orthorhombic Bi₂GaO₇Ta [Imma] by r2SCAN -> bulk modulus 182 GPa
cubic AlAuHf [F4̄3m] by r2SCAN -> strongest Raman line 259 cm-1, strongest Raman line percent of area 58, strongest Raman line efficiency 6400 ×10⁻⁹ per cm per sr, total Raman efficiency 11000 ×10⁻⁹ per cm per sr, mean electronic permittivity 17.68
monoclinic AuBa₈Sn₂ [C2/m] by r2SCAN -> electrons per atom (filled shells, Sn 5p) 4.4, band centre from the Fermi level (filled shells, Sn 5p) -1.41 eV
orthorhombic C₁₆H₈S₃ [Pmn2₁] by r2SCAN+rVV10 -> hole mass (along c) 1.0 m_e, hole mass (along a) 9.9 m_e, hole mass (along b) 19 m_e